compound, space group, theory, real part of the relative permittivity at 633 nm, imaginary part of the relative permittivity at 633 nm
B2IrV2, Pnnm, DFT-r2SCAN, -0.81, 23
As4Cu2LaSc, P4mm, DFT-r2SCAN, 5.1, 14
SrMg5Au2, Immm, DFT-r2SCAN, -15, 13
BiIn2Pd8, P4/mmm, DFT-r2SCAN, -11, 23
CaLa2NSb, P4/mmm, r2SCAN+rVV10, 0.16, 2.5
AuLa2Rh2, P4/mbm, DFT-r2SCAN, 0.40, 26
BiCoLaSn2, P4/mmm, r2SCAN+rVV10, -2.8, 28
La5As4Br, I4/m, r2SCAN+rVV10, 9.2, 3.6
CaGe2RhY, C2/m, DFT-r2SCAN, 3.6, 16
Ge2MnVY, I-4m2, DFT-r2SCAN, 9.1, 19
IrSb2Sr, Immm, r2SCAN+rVV10, 4.9, 13
OsV2W, Fm-3m, DFT-r2SCAN, 5.2, 29
Ti2Ru3Sn, P4/mmm, DFT-r2SCAN, 18, 29
cementite (CFe3), Pnma, DFT-r2SCAN, -3.2, 25
MgSc2Se3, Immm, DFT-r2SCAN, -1.2, 2.1
NiAuSn6, R-3, DFT-r2SCAN, -31, 25